tetragonal MnAl₂ [P4/mmm, no. 123] was studied in r²SCAN-L, where its volume of the conventional unit cell (3 atoms) equals 47.66 Å³ and its volume per atom equals 15.89 Å³.
Within DFT (PBEsol), hexagonal PbSe [P6₃/mmc, no. 194] is found to have a volume of the conventional unit cell of 139.6 Å³ and a number of atoms in the cell of 4.
Within r²SCAN+D3(BJ), triclinic Ta₂AgCl₁₂ [P1̄, no. 2] is found to have a volume of the conventional unit cell of 379.6 Å³ and a number of atoms in the cell of 15.
hexagonal Lu₂Ni₂I [P6₃/mmc, no. 194] was studied in r²SCAN+rVV10, where its volume of the conventional unit cell (10 atoms) equals 216.9 Å³.
tetragonal Li₂CaOsN₄ [I4̄2m, no. 121] was studied in DFT (PBE), where its volume of the conventional unit cell equals 200.8 Å³, its number of formula units Z equals 2 and its volume per atom equals 12.55 Å³.
Within DFT (PBE), cubic RbKTiCl₆ [F4̄3m, no. 216] is found to have a volume of the conventional unit cell of 1033 Å³ and a number of formula units Z of 4.
Within TM, ZnBiP [P3m1] is found to have a volume of the conventional unit cell (3 atoms) of 61.79 Å³ and a volume per atom of 20.60 Å³.
PbTa7O19 [C2] was studied in r2SCAN meta-GGA, where its volume of the conventional unit cell (Z = 4) equals 1361 Å³.
Within r²SCAN+rVV10, monoclinic Ca₂Pb(TeO₃)₃ [P2₁/c, no. 14] is found to have a volume of the conventional unit cell (Z = 4) of 1047 Å³ and a volume per atom of 17.45 Å³.
monoclinic HgZn₂S₃ [P2₁, no. 4] was studied in PET-OMat-S (machine-learned potential), where its volume of the conventional unit cell (Z = 2) equals 267.1 Å³ and its volume per atom equals 22.25 Å³.
Within DFT (PBEsol), hexagonal TaN [P6₃/mmc, no. 194] is found to have a volume of the conventional unit cell of 84.99 Å³ and a number of formula units Z of 4.
Within PET-MAD-S 1.6 (machine-learned potential), orthorhombic YAsS [Pnma, no. 62] is found to have a volume of the conventional unit cell (Z = 4) of 250.4 Å³.
Within PET-MAD-S 1.6 (machine-learned potential), Rb2PdH6 [Fm-3m] is found to have a volume of the conventional unit cell of 610.9 Å³ and a number of atoms in the cell of 36.
cubic BSb [F4̄3m, no. 216] was studied in DFT-LDA, where its volume of the conventional unit cell (Z = 4) equals 139.7 Å³.
Within OFR2, rhombohedral Mg₂Zn₃O₅ [R3m, no. 160] is found to have a volume of the conventional unit cell (hexagonal axes) of 353.2 Å³ and a number of formula units Z of 3.
Within EAM (force field), Pt3Co3Ni4 [P3m1] is found to have a volume of the conventional unit cell (Z = 1) of 121.6 Å³ and a volume per atom of 12.16 Å³.
orthorhombic MgSnV₂O₈ [Amm2, no. 38] was studied in DFT-LDA, where its volume of the conventional unit cell equals 275.2 Å³ and its number of formula units Z equals 2.
Ca2SeTe [P-6m2] was studied in PET-OMat-S (machine-learned potential), where its volume of the conventional unit cell equals 119.8 Å³ and its number of formula units Z equals 1.
Within DFT (PBEsol), monoclinic Na₂ZnSnSe₂S₂ [C2, no. 5] is found to have a volume of the conventional unit cell of 418.3 Å³, a number of atoms in the cell of 16 and a volume per atom of 26.15 Å³.
trigonal Cu₂InGaO₄ [P3̄m1, no. 164] was studied in DFT (PBEsol), where its volume of the conventional unit cell equals 98.41 Å³ and its number of formula units Z equals 1.
Within r²SCAN+U, orthorhombic NaFe₃O₅ [Pnnm, no. 58] is found to have a volume of the conventional unit cell of 389.9 Å³, a number of formula units Z of 4 and a volume per atom of 10.83 Å³.
Within SevenNet-0 (machine-learned potential), tetragonal KLaTi₂O₆ [P4/mmm, no. 123] is found to have a volume of the conventional unit cell (10 atoms) of 122.2 Å³.
Within MACE-MPA-0+D3(BJ) (machine-learned potential), Ga2AlSb3 [P3m1] is found to have a volume of the conventional unit cell of 172.6 Å³, a number of atoms in the cell of 6 and a volume per atom of 28.77 Å³.
monoclinic Rb₂FeGaO₄ [Pc, no. 7] was studied in r²SCAN+U, where its volume of the conventional unit cell (16 atoms) equals 270.2 Å³.